Computed values

Q: What does r2SCAN+D3(BJ)-ATM give for WMoS3Se (space group Pmc21)?
A: The unit cell volume is 226.4 Å³ and the number of atoms in the cell is 12.